Computed values

Task: estimate the HSE06 result for the (0001) surface of GeSbTe3 in R-3 (ending in 3 Te over Ge, from the bulk band edges).
Answer: surface electron affinity (EA) 4.3 eV

Task: estimate the r2SCAN + spin-orbit coupling result for conduction electrons in O2 Pd1 in No. 58 (remark: The undoped crystal's own electrons and holes change the coefficient by 10 μV/K or more up to 10²⁰ per cm³ at 600 K and up to 10²⁰ at 900 K, and the second set's often at heavier doping and lower temperature too. Those values hang on the gap, and on giving electrons and holes the same relaxation time. r2SCAN usually makes a gap too narrow. HSE06 gives these bands a gap of 1.41 eV).
Answer: thermopower at 900 K for a doping level of 1e+18 cm⁻³ -83 μV K⁻¹, thermopower at 900 K for a doping level of 1e+19 cm⁻³ -100 μV K⁻¹, thermopower at 900 K for a doping level of 1e+20 cm⁻³ -233 μV K⁻¹ and thermopower at 900 K for a doping level of 1e+21 cm⁻³ -255 μV K⁻¹

Q: What does PBEsol give for Ti5Co3 in P4/mmm (at 9 GPa)?
A: The near-Fermi-level density of states (DOS, window half-width ≈ 0.2 eV) is 0.859 states/eV per atom, the spin polarisation of the electronic states near the Fermi level is 0.57 % and the maximum atom-resolved spin moment is 0.296 μ_B.

Task: estimate the r²SCAN result for Ca2Ta2O7 in C2/m.
Answer: strongest infrared line wavenumber 726 cm^-1, integrated intensity of the strongest infrared absorption band 2241 km/mol, total integrated IR intensity 9857 km/mol and highest polar longitudinal optical phonon frequency 950 cm^-1

Q: What does PBEsol give for ZrSiSe in P4/nmm?
A: The formation energy per atom is -1.2 eV atom⁻¹.

Q: What does r2SCAN+rVV10 give for AgHg2GaTe4 in I-42m?
A: The distance to the convex hull is 3 meV/atom, the atomisation energy per atom is 2.44 eV atom⁻¹, the theoretical density is 6.98 g/cm^3 and the formation energy E_f calculated with spin–orbit coupling (SOC) is -0.234 eV atom⁻¹.

Q: What does r²SCAN give for Cu2CdSiSe4 in Pmn21 (-1% uniaxial strain along [100])?
A: The strain-induced change in total energy is 0.494 meV/atom and the σ (uniaxial, tension positive) is -0.708 GPa.

Q: What does r²SCAN give for non-crystalline Sn0.42Zn0.4Ga0.18Ox (remark: a learned potential made the glass)?
A: The static dielectric constant is 14.676.

Q: What does r2SCAN+rVV10 and r2SCAN give for C5H4MgN2O5 in No. 4?
A: The hole Fröhlich coupling constant is 5.66 and the ⟨ħω_LO⟩ is 69 meV.

Q: What does HSE06 give for CsLiAlSb2 in C2/m?
A: The calculated fundamental gap including spin–orbit effects is 0.00 eV.

Task: estimate the r²SCAN result for InRu2O6 in P-3m1.
Answer: largest sphere-integrated spin magnetisation 0.64 μ_B and energy of the lowest competing magnetic order relative to the lowest altermagnetic order -22 meV per magnetic atom

Q: What does r²SCAN give for Cu1 Pt5 W4 in No. 123?
A: The (ρλ)_max (worst transport axis) is 23.1 ×10⁻¹⁶ Ω m².

Q: What does r²SCAN give for B1 Hf2 In1 in No. 194?
A: The bulk elastic modulus is 109 GPa.

Task: estimate the AK13 result for Ba2 Fe1 O6 Ta1 in No. 225 (remark: not the ground state).
Answer: maximum atom-resolved spin moment 4.128 μ_B

Q: What does r²SCAN give for Po1 Sc1 in No. 194?
A: The unscreened plasma frequency along a is 1.99 eV, the intraband plasma frequency for b-axis polarisation is 1.99 eV and the ωp (E ∥ c) is 3.93 eV.

Task: estimate the r2SCAN+rVV10 result for I4/m Nb4N5(100) on P63/mmc Tl(10-11).
Answer: work of separation (WoS) 1.14 J/m^2, closest atomic contact across the interface 2.72 Å and work function of Nb4N5 minus that of Tl -0.333 eV

Task: estimate the HSE06 result for the Al 2p3/2 photoelectron line of ordered AlSb0.125As0.875 in No. 216.
Answer: binding energy below the valence band edge 72.80 eV

Task: estimate the r²SCAN result for NaTl-type LiCd in No. 227.
Answer: reflectance at a wavelength of 450 nm 7 %, reflectance at a wavelength of 550 nm 86 %, reflectance at a wavelength of 633 nm 90 % and reflectance at a wavelength of 650 nm 91 %

Task: estimate the r²SCAN result for CoCu2Al3 in P4/mmm.
Answer: elastic stiffness C11 217 GPa, elastic stiffness C12 120 GPa, elastic stiffness C13 119 GPa, elastic stiffness C33 201 GPa, elastic stiffness C44 125 GPa and elastic stiffness C66 127 GPa

Task: estimate the r2SCAN+rVV10 shifted to the HSE06 gap result for AsP5 in Cm.
Answer: n at 589 nm along the indicatrix axis 13° from the crystallographic c axis 3.45, n (λ = 589 nm, E at 44° to a) 3.95 and b-axis refractive index at 589 nm 3.99

Q: What does r²SCAN give for Ba3 O4 Zn1 in No. 167?
A: The distance to the convex hull is 27 meV/atom, the atomisation energy per atom is 4.87 eV atom⁻¹ and the theoretical density is 6.03 g/cm^3.

Q: What does r²SCAN give for V5Al8 in Cm?
A: The saturation magnetization is 0.040 T and the spin polarization at the Fermi level is 8 %.

Q: What does HSEsol give for Fe2P in P-62m?
A: The formation energy per atom is -0.3 eV atom⁻¹.
In experiments on Fe2P (P-62m), the formation enthalpy is -160.2 kJ/mol (298 K).

Task: estimate the HSE06 result for a film with its surfaces parallel to the (010) planes of Ta1 W3 (about 9 Å thick ({110} on the underlying cubic axes), with Ti for the outermost Ta).
Answer: calculated bandgap energy 0.0 eV

Task: estimate the HSE03+SOC result for As1 Cu1 S1 in No. 31.
Answer: near-Fermi-level density of states (DOS, window half-width ≈ 0.2 eV) 0.278 states/eV per atom

Task: estimate the r2SCAN+rVV10 result for B4 Ca1 in No. 127.
Answer: bulk elastic modulus 151 GPa

Task: estimate the PBEsol result for ordered Sn0.4Si0.6 in No. 160.
Answer: near-Fermi-level density of states (DOS, window half-width ≈ 0.4 eV) 0.069 states/eV per atom

Q: What does r2SCAN shifted to the HSE06 gap give for Al2 B28 Be1 in No. 1?
A: The index of refraction at 589 nm along a principal axis tilted 47° from b is 3.15, the n at 589 nm along the indicatrix axis 33° from the crystallographic c axis is 3.16 and the n (λ = 589 nm, E at 35° to a) is 3.25.

Task: estimate the r²SCAN result for Ca4 Cu3 P5 Zn2 in No. 194.
Answer: E(VB) − E(VB−1) 0.00 eV

Q: What does r²SCAN give for B1 Ba2 Ge1 Pd6 in No. 166?
A: The Fermi-level DOS projected onto Ba 5d orbitals (per eV per Ba atom) is 0.44, the Fermi-level DOS projected onto Pd 4d orbitals (per eV per Pd atom) is 0.31, the Fermi-level DOS projected onto Ge 4s orbitals (per eV per Ge atom) is 0.027, the Fermi-level DOS projected onto Ge 4p orbitals (per eV per Ge atom) is 0.94 and the Fermi-level DOS projected onto B 2p orbitals (per eV per B atom) is 0.59.

Q: What does r2SCAN+U give for Co9 Cu3 O16 in No. 21?
A: The per-atom electron population of the occupied Cu(3d) states is 9.2, the DOS-weighted average of E − E_VBM over occupied Cu 3d states is -3.54 eV, the per-atom electron population of the occupied Co(3d) states is 7.2, the DOS-weighted average of E − E_VBM over occupied Co 3d states is -2.14 eV, the per-atom electron population of the occupied O(2p) states is 5.0 and the DOS-weighted average of E − E_VBM over occupied O 2p states is -3.72 eV.

Task: estimate the r²SCAN result for Ge7 O16 Ti1 in No. 65.
Answer: mean atomic volume 9 Å³ per atom